| Crystal | Symmetry | System | Method | Remark | Result |
|---|---|---|---|---|---|
| tetragonal AlSr2BaO4F | I4/mcm | vacant fluorine site, growth conditions most conducive to defect formation | r2SCAN with HSE06 band edges | - | formation energy (EF = Eg/2) 0.16 eV |
| orthorhombic Hg2MgTe3 | Cmc2_1 | - | r2SCAN+rVV10 and r2SCAN | signs depend on the cell's orientation | piezoelectric matrix element e15 (stress-charge form) -0.10 C/m²; piezoelectric matrix element e24 (stress-charge form) -0.11 C/m²; piezoelectric matrix element e31 (stress-charge form) -0.11 C/m²; piezoelectric matrix element e32 (stress-charge form) -0.11 C/m²; piezoelectric matrix element e33 (stress-charge form) 0.08 C/m² |
| trigonal AlCuCo | P3m1 | - | hybrid DFT (HSE06) | - | density of states within about 0.2 eV of the Fermi energy 0.280 states/eV per atom; spin polarisation near the Fermi level -18.80 %; largest local magnetic moment (spin contribution) 2.053 μ_B |
| Ca2TaMoO6 | P21/c | temperature: 300, grain: 50 | r2SCAN+U | - | r2SCAN+U BTE 4ph share of heat-carrying phonon scattering at room temperature 6.6 %; Λ50 (r2SCAN+U phonon BTE, 300 K) 39.3 nm; fraction of bulk lattice thermal conductivity retained at a grain size of 50 nm (300 K, r2SCAN+U) 57.8 % |
| orthorhombic InAlO2Cl2 | Pmm2 | - | PBEsol+D3(BJ) | - | mean atomic volume 16.5 Å³ per atom |
| Rb2O2 | Cmce | - | DFT (r2SCAN) | - | mean atomic volume 22.0 Å³ per atom |
| orthorhombic Rh3ErSi2 | Imma | (110) facet, terminated by half a layer of Rh, with Si beneath | DFT (r2SCAN) | - | work function Φ 4.51 eV |
| tetragonal Co8W | I4/mmm | - | PBEsol+DMFT | - | largest screened d-shell local moment in the paramagnetic phase 0.459 μ_B; largest unscreened (instantaneous) d-shell local moment 1.531 μ_B; mass enhancement m*/m 1.783 |
| cubic OsEu2H6 | Fm-3m | - | DFT (r2SCAN) | - | K/μ 1.79; vl 3.59 km/s; speed of sound (transverse waves) 2.03 km/s; vm 2.26 km/s; Debye temp. 296 K; amorphous limit of the lattice thermal conductivity 0.82 W/(m·K) |
| triclinic CaAsP2 | P-1 | - | DFT (r2SCAN) | - | density 3.45 g/cc; ΔE vs. competing phases 39 meV/atom; cohesive energy 3.62 eV per atom; density of states at the Fermi level 0.02 per eV per atom |
| orthorhombic AlGaRb2Te4 | Fddd | - | r2SCAN+rVV10 | - | formation energy per atom -0.86 eV per atom |
| orthorhombic La3O2F5 | Pnma | - | r2SCAN shifted to the HSE06 gap | - | index of refraction along a at a wavelength of 589 nm 1.75; refractive index n along [010] at λ = 589 nm 1.73; RI at 589 nm (along c) 1.73 |